With r²SCAN, we obtain for Sc8SbAs3Te4 (space group R-3m, #166) a wavelength (dip in reflectance) of 490 nm and a reflectance (dip in reflectance) of 32 %.

With r2SCAN+rVV10, we obtain for NiHfTe2 (space group Cmce) a wavelength (dip in reflectance) of 480 nm and a reflectance (dip in reflectance) of 33 %.

With r²SCAN, we obtain for ScZr4S8 (space group R-3m) a wavelength (dip in reflectance) of 650 nm and a reflectance (dip in reflectance) of 16 %.

With r²SCAN, we obtain for Ca2Pd6P (space group R-3m) a wavelength (dip in reflectance) of 600 nm and a reflectance (dip in reflectance) of 43 %.

Calculations on Ba2PtSbN (space group P4/mmm, #123) with r2SCAN+rVV10 yield a wavelength (dip in reflectance) of 480 nm and a reflectance (dip in reflectance) of 33 %.

Calculations on NbCoAl2 (space group P4/mmm) with r²SCAN yield a wavelength (dip in reflectance) of 460 nm and a reflectance (dip in reflectance) of 48 %.

Calculations on BiUTe (space group P4/nmm) with r2SCAN+rVV10 yield a wavelength (dip in reflectance) of 600 nm and a reflectance (dip in reflectance) of 30 %.

Calculations on ScZrCr4 intermetallic (space group I-4m2, #119) with r²SCAN yield a wavelength (dip in reflectance) of 420 nm and a reflectance (dip in reflectance) of 48 %.

Calculations on Ca2YAgAu2In3 (space group Amm2) with r²SCAN yield a wavelength (dip in reflectance) of 470 nm and a reflectance (dip in reflectance) of 49 %.

Calculations on CaPt4Ga2 (space group P42/mnm) with r²SCAN yield a wavelength (dip in reflectance) of 620 nm and a reflectance (dip in reflectance) of 52 %.

With r²SCAN, we obtain for Hf3C2O (space group C2/m, #12) a wavelength (dip in reflectance) of 410 nm and a reflectance (dip in reflectance) of 23 %.

With r²SCAN, we obtain for Sc3Cu2Zn9 intermetallic (space group Immm, #71) a wavelength (dip in reflectance) of 390 nm and a reflectance (dip in reflectance) of 43 %.